Computed values

PET-OMAD-S (machine-learned potential) predicts that Cd2HgS3 in Imm2 has a lowest optical phonon at the zone centre (negative if imaginary) of 32.67 cm⁻¹, a mean linear thermal expansion coefficient at 300 K of 3.835 10⁻⁶/K, a mean Grüneisen parameter at 300 K of 0.443, a heat capacity at constant pressure at 300 K of 139.92 J/(mol K) and an entropy at 298.15 K of 234.18 J/(mol K).
GGA-PBEsol gives Li2PtGa in F-43m a lowest optical phonon at the zone centre (negative if imaginary) of 155.2 cm⁻¹, a mean linear thermal expansion coefficient at 300 K of 15.54 10⁻⁶/K, a mean Grüneisen parameter at 300 K of 1.600, a heat capacity at constant pressure at 300 K of 89.72 J/(mol K) and an entropy at 298.15 K of 113.36 J/(mol K).
GGA-PBEsol gives Al1 Ga2 N3 in P3m1 a lowest optical phonon at the zone centre (negative if imaginary) of 121.5 cm⁻¹, a mean linear thermal expansion coefficient at 300 K of 3.539 10⁻⁶/K, a thermal expansion coefficient across the c axis at 300 K of 3.487 10⁻⁶/K, a thermal expansion coefficient along the c axis at 300 K of 3.644 10⁻⁶/K, a mean Grüneisen parameter at 300 K of 0.805 and a heat capacity at constant pressure at 300 K of 101.94 J/(mol K).
GGA-PBEsol predicts that L10 NiCu in P4/mmm has a lowest optical phonon at the zone centre (negative if imaginary) of 202.5 cm⁻¹, a mean linear thermal expansion coefficient at 300 K of 11.69 10⁻⁶/K, a mean Grüneisen parameter at 300 K of 1.952, a heat capacity at constant pressure at 300 K of 48.56 J/(mol K) and an entropy at 298.15 K of 57.82 J/(mol K). Measurements on Cu0.5Ni0.5 (alloy, Fm-3m) find a heat capacity of 24 J/(mol K) (nominal 50/50 alloy).